DFT results

Crystal  Space group  Theory  Result
HfScN2  P63/mmc, hexagonal  r2SCAN  unit cell volume (Z = 2) 91.60 Å³
Au2Ru2Ce3Si4  Immm, orthorhombic  r2SCAN  unit cell volume (22 atoms) 439.3 Å³
Lu3SbO7  Cmcm, orthorhombic  r²SCAN+rVV10  unit cell volume (44 atoms) 550.0 Å³; volume per atom 12.50 Å³
Pb4Ir3CoNb4  P-43m, cubic  PBEsol  volume of the unit cell (Z = 1) 237.6 Å³; volume per atom 19.80 Å³
SiSeS  Pm, monoclinic  r²SCAN+D3(BJ)  cell volume (12 atoms) 314.7 Å³; volume per atom 26.23 Å³
Al4ZnMgSe8  R3m, rhombohedral  PBEsol  unit cell volume (hexagonal axes) 910.3 Å³; number of atoms in the cell 42
Ge2SiC3  Cm, monoclinic  PBEsol  unit cell volume 159.6 Å³; number of atoms in the cell 12; volume per atom 13.30 Å³
Be2SnGeP4  I-4  r2SCAN  cell volume V 298.7 Å³; number of atoms in the cell 16